Calculated properties

r2SCAN+SOC predicts that AlGaIn2P4 in R3m, rhombohedral has a unit cell volume (hexagonal axes) of 551.8 Å³ and a number of formula units Z of 3.
HSEsol gives TlRb2Sb3 in R3m, rhombohedral a unit cell volume (hexagonal axes, Z = 3) of 643.1 Å³.
PBEsol gives CdPb3SSe3 in Cm, monoclinic a unit cell volume (Z = 2) of 417.8 Å³.
PET-OMat-S (machine-learned potential) gives NiRuSi2 in P21, monoclinic a unit cell volume (Z = 2) of 98.04 Å³.
r2SCAN gives Tl2CuPSe2 in I-4m2, tetragonal a unit cell volume of 316.5 Å³, a number of formula units Z of 2 and a volume per atom of 26.38 Å³.
PBE gives Si4C2SnGe in Pm a unit cell volume (8 atoms) of 136.2 Å³.
mBEEF predicts that Rb2CsSbF6 in R3, rhombohedral has a unit cell volume (hexagonal axes) of 667.6 Å³ and a number of atoms in the cell of 30.
PBEsol predicts that Cd8Mg2S6TeSe3 in Pm, monoclinic has a unit cell volume of 522.5 Å³, a number of atoms in the cell of 20 and a volume per atom of 26.13 Å³.